Calculated properties

We ran r²SCAN on HfPtAl (#189) and found that its plasma energy ħω_p is 3.5 eV, its rms Fermi velocity √⟨v_F²⟩ is 0.34 ×10⁶ m/s, its DOS at E_F summed over both spin channels is 0.74 per eV per atom, its λ is 0.73, its transport electron-phonon coupling constant is 0.71 and its energy below which phonons contribute 50% of the transport coupling constant λ_tr is 12 meV.

When HfMoAs (#189) is calculated with PBEsol+SOC, the plasma energy ħω_p is 2.2 eV, the rms Fermi velocity √⟨v_F²⟩ is 0.28 ×10⁶ m/s, the electron–phonon coupling-weighted log-average phonon energy ħω_log is 17 meV, the Allen–Dynes root-mean-square phonon frequency ω_2 is 20 meV, the product λ⟨ω²⟩ of electron-phonon coupling strength and mean-square phonon energy is 120 meV² and the phonon energy ħω where cumulative λ(ω) reaches λ/2 is 19 meV.

We ran r²SCAN on Ca2Ni2Zn3 (#12) and found that its plasma energy ħω_p is 4.6 eV, its rms Fermi velocity √⟨v_F²⟩ is 0.52 ×10⁶ m/s, its electron–phonon coupling-weighted log-average phonon energy ħω_log is 14 meV, its Allen–Dynes root-mean-square phonon frequency ω_2 is 16 meV, its product λ⟨ω²⟩ of electron-phonon coupling strength and mean-square phonon energy is 88 meV² and its phonon energy ħω where cumulative λ(ω) reaches λ/2 is 14 meV.

When Pd7Se4 (#18) is calculated with r²SCAN, the plasma energy ħω_p along a is 2.0 eV, the ħω_p,b is 2.2 eV and the Drude plasma energy ħω_p in the c direction is 2.7 eV.